{"formula": "arsenic dioxide (AsO₂)", "sg": "P2₁, No. 4", "xc": "r2SCAN+D3(BJ)", "cell volume [Å³]": 355.1, "number of atoms in the cell": 24, "volume per atom [Å³]": 14.80}
{"formula": "ReWS₂Se₂", "sg": "P6̄m2, No. 187", "xc": "PBE+D3(BJ)", "cell volume [Å³]": 112.7, "number of formula units Z": 1, "volume per atom [Å³]": 18.79}
{"formula": "Sn₃SeTe₂", "sg": "P3̄m1, No. 164", "xc": "PET-OMAD-S (machine-learned potential)", "cell volume (6 atoms) [Å³]": 176.0}
{"formula": "Mg2LaInSi", "sg": "I4mm", "xc": "PET-MAD-S 1.6 (machine-learned potential)", "cell volume (10 atoms) [Å³]": 236.6}
{"formula": "rock-salt chromium nitride", "sg": "Fm3̄m, No. 225", "xc": "optB86b-vdW", "cell volume (Z = 4) [Å³]": 68.72}
{"formula": "WMoRuCo", "sg": "Pmmm", "xc": "PBE", "cell volume [Å³]": 55.89, "number of atoms in the cell": 4, "volume per atom [Å³]": 13.97}
{"formula": "NiPd₂Ge₄", "sg": "R3̄m, No. 166", "xc": "PBEsol", "cell volume (hexagonal axes, Z = 3) [Å³]": 340.0}
{"formula": "Cu₄Ni₄Rh", "sg": "I4/mmm, No. 139", "xc": "PET-OMat-S (machine-learned potential)", "cell volume (18 atoms) [Å³]": 208.7, "volume per atom [Å³]": 11.60}
{"formula": "MnLiSb₂", "sg": "P4/nmm, No. 129", "xc": "PBEsol", "cell volume (8 atoms) [Å³]": 168.9}
{"formula": "VYSe₂S₂", "sg": "P1̄, No. 2", "xc": "r2SCAN+rVV10", "cell volume (12 atoms) [Å³]": 307.8, "volume per atom [Å³]": 25.65}
{"formula": "BaCo2(P2O7)2", "sg": "P-1", "xc": "r2SCAN+U", "cell volume (Z = 1) [Å³]": 279.1}
{"formula": "LaAu2Cu2", "sg": "I4/mmm", "xc": "PBEsol", "cell volume [Å³]": 191.9, "number of formula units Z": 2}
{"formula": "Ca6ZrO8", "sg": "Fm-3m", "xc": "PBE", "cell volume [Å³]": 886.3, "number of formula units Z": 4}
{"formula": "Zn₂PtNi", "sg": "P4/mmm, No. 123", "xc": "r2SCAN", "cell volume [Å³]": 51.92, "number of formula units Z": 1}
{"formula": "Ga₃Rh₂Ni₄Ta₃", "sg": "I4/mmm, No. 139", "xc": "r2SCAN", "cell volume (Z = 2) [Å³]": 325.4}
{"formula": "Hf₂ScKO₆", "sg": "Amm2, No. 38", "xc": "PBEsol", "cell volume (Z = 2) [Å³]": 270.8}
{"formula": "NiGeO3", "sg": "R3c", "xc": "PBEsol", "remark": "not the ground state", "cell volume (hexagonal axes, Z = 6) [Å³]": 281.9}
{"formula": "B1 silver chloride", "xc": "PBE", "cell volume (8 atoms) [Å³]": 176.6, "volume per atom [Å³]": 22.07}
{"formula": "Li3(CN2)(N3)", "sg": "Cmme", "xc": "r2SCAN", "cell volume (Z = 4) [Å³]": 460.1}
{"formula": "TlCsP₂S₆", "sg": "Pmmn, No. 59", "xc": "r2SCAN", "cell volume (Z = 2) [Å³]": 570.2}
{"formula": "VHfSi", "sg": "P4/nmm, No. 129", "xc": "PBEsol", "cell volume [Å³]": 93.25, "number of formula units Z": 2, "volume per atom [Å³]": 15.54}
{"formula": "Sn₂Pb₂SeTe₃", "sg": "P4/mmm, No. 123", "xc": "MACE-MPA-0 (machine-learned potential)", "cell volume (8 atoms) [Å³]": 263.7}
{"formula": "cubic perovskite strontium stannate", "xc": "PBEsol", "cell volume [Å³]": 67.19, "number of formula units Z": 1, "volume per atom [Å³]": 13.44}
{"formula": "MnBaPF", "sg": "P4/nmm, No. 129", "xc": "PBEsol", "cell volume (Z = 2) [Å³]": 145.1}